DFT results

## C18H15BrF3NO (P1)
r2SCAN+rVV10 results
distance to the next valence band: 0.49 eV

## Al2TeSe4 (I4/m), at p = 1.5 GPa
DFT-r2SCAN results
change in volume: -5.998 %

## MgTaIr2 (Pmmm)
DFT-r2SCAN results
field gradient Vzz (Mg): 0.30 ×10²¹ V/m²
field gradient's asymmetry (Mg): 0.85
quadrupole coupling size (Mg): 1.44 MHz
highest NQR line (Mg): 0.389 MHz
field gradient Vzz (Ta): 3.07 ×10²¹ V/m²

## Zn3Sn on amorphous HfO2
r2SCAN with HSE06 band edges results
remark: a learned potential made the glass; doubtful
hole barrier: 3.89 eV

## K3NbS4(001) slab (Pnma), S termination above 2 K, from the bulk band edges
DFT-HSE06 results
surface electron affinity: 1.82 eV

## TiCuZn6 (P4/mmm)
DFT-r2SCAN results
mean Bader basin volume (Ti): 11.2 Å³
mean Bader basin volume (Cu): 13.4 Å³
mean Bader basin volume (Zn): 14.4 Å³

## Zr2Ir (I4/mcm)
rev-vdW-DF2 results
lowest optical phonon at the zone centre (negative if imaginary): 69.48 cm⁻¹

## Ba2NiAgN (P4/mmm)
DFT-r2SCAN results
unscreened plasma energy of free electrons: 3.34 eV
least unscreened plasma energy over polarisations: 2.89 eV
lowest plasmon: 6.77 eV
sunlight absorbed by an opaque piece: 53 %
daylight through a 10 nm film: 44 %
width of hyperbolic range: 0.00 eV

## cubic perovskite RbYbF3
DFT-r2SCAN results
hydrostatic bulk modulus: 55.6 GPa

## ZrIr2Pt (P4/mmm), neutral missing platinum atom, 32-atom cell, chemical potentials of the pure elements
vdW-DF results
remark: doubtful: it includes the strain energy of another functional's geometry
formation energy: 2.66 eV

## BaAgSbSe3 (P2_1/m)
r2SCAN+rVV10 results
elastic constant (C46): -2.7 GPa

## Rb2CeMnO4 (P2/m)
r2SCAN+U results
energy above hull: 57 meV/atom
density: 5.38 g/cm³

## Cs5SiBiAs2 (Pnma)
DFT-r2SCAN results
lattice thermal conductivity in its best direction at 300 K by the Boltzmann equation in r2SCAN: 0.28 W/(m K)

## Ba6Ru3O12Cl2 (P-3m1)
r2SCAN + spin-orbit coupling results
magnetic anisotropy constant: -1.15 MJ/m³
magnetic anisotropy energy: -1.1 meV per magnetic atom

## V2Pd9In (P4/mmm)
r2SCAN + spin-orbit coupling results
magnetic anisotropy constant: -0.17 MJ/m³
magnetic anisotropy energy: -0.098 meV per magnetic atom

## hexagonal GaN(10-10)/AlInN2(010) [wurtzite (10-10)] interface
r2SCAN+rVV10 results
work of separation: 3.75 J/m²
shortest distance across: 1.96 Å
interface dipole: 0.524 eV

## Ag2Ga2TeSe3 (C2)
HSE06 + spin-orbit coupling results
undoped carriers of each sign (900 K): 5.9e+15 per cm³

## Nd2US5 (Pnma)
DFT-HSE06 results
remark: 4f levels left out
calculated band gap: 1.54 eV

## Co3Ni2CuTe2 (P3m1)
DFT-r2SCAN results
remark: the magnetic order is undecided
net magnetic moment: 0.93 μB per atom

## Pd2PTe3 (P-3m1), constrained to the Pd2AsTe3 lattice
DFT-r2SCAN results
density of states within about 0.4 eV of the Fermi level: 0.409 states/eV per atom

## R-3m Pt3Te4(0001) on R-3m PdCoO2(01-12)
r2SCAN+rVV10 results
work of separation: 0.85 J/m²
shortest distance across: 2.51 Å
contact potential: -0.31 eV

## LiNO3 (R-3c)
DFT-r2SCAN results
bulk over shear modulus: 1.49
longitudinal sound speed: 6.02 km/s
transverse sound speed: 3.58 km/s
mean sound speed: 3.97 km/s
Debye temperature: 559 K
minimum lattice thermal conductivity: 1.6 W/(m K)

## Pt6Ag5 (C2/m)
DFT-r2SCAN results
mean Bader charge (Pt): -0.18 e
mean Bader charge (Ag): 0.22 e

## In3GaP4 (I-42m), (100) surface, 8.7 Å film
DFT-HSE06 results
surface energy: 1.03 J/m²